Computed values

ScRhNi2 (P4/mmm) | HSE (remark: doubtful: it relaxed to a cell whose proportions differ from the given one's by over 8%) | magnetic moment: 1.31 μB/formula unit
cubic InCuPdHf (F-43m) | r2SCAN+rVV10 | magnetic moment per formula unit: 0.00 μB
rhombohedral Y4N3 (R-3m) | GGA-PBEsol | net magnetic moment: 0.00 μB/formula unit
tetragonal VFe2F6 (P42/mnm) | r²SCAN | magnetic moment: 0.00 μB/formula unit
Pd5TlSb (P4/mmm) | r²SCAN | total magnetic moment per formula unit: 0.00 μB
triclinic MnC18N5H16O4 (P-1) | r2SCAN+rVV10 (remark: other calculations of this phase find no net moment) | net magnetic moment: 4.00 μB per formula unit
triclinic Ca16Ge15SiO48 (P-1) | r2SCANh | net magnetic moment: 0.00 μB/formula unit
monoclinic MoDySr2O6 (P21/c) | r2SCAN+rVV10 (remark: 4f moments left out; the magnetic order is undecided) | net moment per formula unit: 1.0 μB
tetragonal Ni2PdCo3 (P4/mmm) | HSE (remark: another spin order may be lower) | magnetic moment per formula unit: 7.70 μB
cubic RuZrSr2O6 (Fm-3m) | r2SCAN+rVV10 | M_tot: 2.0 μB per formula unit
Ba2SrFe2SnO9 (P-3m1) | r²SCAN (remark: another spin order may be lower) | total magnetic moment per formula unit: 8.00 μB
tetragonal W3P (I-42m) | r²SCAN | M_tot: 0.00 μB per formula unit
orthorhombic Cu2PtSc (Pmmn) | r²SCAN | total spin moment: 0.00 μB/formula unit
rhombohedral NiVLu2O6 (R-3) | GGA-PBEsol (remark: doubtful; another spin order may be lower) | net moment: 1.0 μB/formula unit
cubic Np3YH8 (Pm-3m) | r²SCAN (remark: doubtful: the cells may be in different spin or electronic states, so their differences needn't come from the stated change; another spin order may be lower) | total magnetic moment per formula unit: 13.85 μ_B
cubic SnCu3 (Pm-3m) | r²SCAN | total magnetic moment per formula unit: 0.00 μ_B
tetragonal Ta2CaBaO6 (P4/mmm) | r²SCAN | magnetic moment: 0.00 μB/formula unit
tetragonal SnPb3Te4 (P4/mmm) | HSE06+D3 | net magnetic moment: 0.00 μB/formula unit
cubic NbTiLaKO6 (F-43m) | r²SCAN | total magnetic moment per formula unit: 0.00 μB
tetragonal Al8Fe4Y (I4/mmm) | GGA-PBEsol | magnetic moment: 5.06 μB per formula unit
tetragonal Nd2K2OTe2 (I4/mmm) | r²SCAN (remark: 4f moments left out; the magnetic order is undecided) | net moment per formula unit: 0.6 μB
monoclinic NbScO4 (C2/m) | r²SCAN | magnetic moment: 0.00 μB per formula unit
tetragonal Co2YSi2 (I4/mmm) | r²SCAN | total spin moment per formula unit: 0.00 μB
ZrWCoSi2 (I-4m2) | r²SCAN (remark: another spin order may be lower) | magnetic moment per formula unit: 2.14 μB
monoclinic Bi2CuO7S (C2/c) | r2SCAN+U | magnetic moment: 0.00 μB per formula unit
Cs3V7O16 (R3m) | r2SCAN+U | magnetic moment: 6.00 μB per formula unit
2H-MoSe2 | r2SCAN+D4 | magnetic moment: 0.00 μB/formula unit
Ni3O3F (R-3m) | r2SCAN+U | magnetic moment: 1.00 μB/formula unit
orthorhombic ZnNi3Co3Ru (Fmm2) | SCAN+rVV10 (remark: another spin order may be lower) | total magnetic moment: 7.98 μB per formula unit
tetragonal Sn8Ga8Mn3Gd4 (P4/mmm) | PBE+U (remark: another spin order may be lower) | magnetic moment: 22.43 μB per formula unit
Rb3LiTc2O8 (P-3m1) | r²SCAN | net moment per formula unit: 0.00 μB
chalcopyrite MgSiN2 | r2SCANh | total magnetic moment: 0.00 μB/formula unit